{"formula": "C12H16F6N2O4V2", "sg": "P-1, #2", "xc": "r²SCAN+rVV10 and HSE06", "strongest infrared line [cm-1]": 2975, "strongest infrared line's intensity [km/mol]": 8854, "total infrared intensity [km/mol]": 23024, "highest polar longitudinal frequency [cm-1]": 3505}
{"formula": "gadolinium metaborate", "sg": "C2/c, #15", "xc": "r²SCAN and HSE06", "strongest infrared line [cm-1]": 1420, "strongest infrared line's intensity [km/mol]": 2410, "total infrared intensity [km/mol]": 10071, "highest polar longitudinal frequency [cm-1]": 1580}
{"formula": "anti-bixbyite triberyllium dinitride", "xc": "r2SCAN", "strongest infrared line [cm-1]": 699, "strongest infrared line's intensity [km/mol]": 3637, "total infrared intensity [km/mol]": 5676, "highest polar longitudinal frequency [cm-1]": 1070}